According to PBEsol+DMFT, Co3InN [Pm-3m] has an electronic heat capacity coefficient γ of 35.830 mJ/(mol K²).
According to PBEsol+DMFT, La2Fe17 [R-3m] has an electronic heat capacity coefficient γ of 317.9 mJ/(mol K²).
At the PBEsol+DMFT level, Ni5Al3 [Cmmm] (+2% biaxial strain in the (100) plane) shows an electronic heat capacity coefficient γ of 15.464 mJ/(mol K²).
According to PBEsol+DMFT, body-centered cubic Mo (+0.8% biaxial strain in the (110) plane) has an electronic heat capacity coefficient γ of 1.526 mJ/(mol K²). When unstrained Mo (bcc, Im-3m) is measured, the Sommerfeld coefficient is 1.91 mJ/(mol K²).